DFT results

Tc2Pt7 (C2/m, monoclinic)
functional: r2SCAN
total spin moment per formula unit: 0.00 μB

FeO(OH)·H2O (P2_1/c, monoclinic)
functional: r2SCAN+U+rVV10
magnetic moment: 0.00 μB/formula unit

YTi4Mn5 (P4/mmm)
functional: r2SCAN
remark: doubtful; another spin order may be lower
magnetic moment per formula unit: 7.24 μB

AgGeF3 (C2/m, monoclinic)
functional: r2SCAN
magnetic moment per formula unit: 0.00 μB

V2Ag4GaSi (R-3m, rhombohedral)
functional: PBE
remark: another spin order may be lower
net magnetisation: 4.76 μB per formula unit

La2CuTiO6 (P2_1/c, monoclinic)
functional: r2SCAN+U
net moment: 0.00 μB/formula unit

Ta3Mo3N4 (Cm, monoclinic)
functional: r2SCAN
magnetic moment: 0.00 μB/formula unit

stannite CuZn2InS4 (I-42m, tetragonal)
functional: r2SCAN
magnetic moment: 0.00 μB per formula unit

K5Mo3Re8O31 (Amm2, orthorhombic)
functional: r2SCAN
remark: the magnetic order is undecided
total magnetic moment per formula unit: 1.16 μB

SiONH (P3_2, trigonal)
functional: HSE06
total spin moment per formula unit: 0.00 μB

Y2NiB10 (Pbam)
functional: r2SCAN
magnetic moment per formula unit: 0.00 μB

RbWMo2S3 (Pm, monoclinic)
functional: r2SCAN+rVV10
net moment per formula unit: 0.00 μB

Ho4Sb3 (I-43d, cubic)
functional: r2SCAN
remark: 4f moments left out
magnetic moment: 0.00 μB/formula unit

Ti3Sn2C2 (P-3m1, trigonal)
functional: r2SCAN
magnetic moment: 0.00 μB/formula unit

MnPt5 (Cmmm, orthorhombic)
functional: r2SCAN+rVV10
magnetic moment: 5.17 μB/formula unit

Au3InSe4 (Ibam, orthorhombic)
functional: r2SCAN+rVV10
net magnetic moment: 0.00 μB per formula unit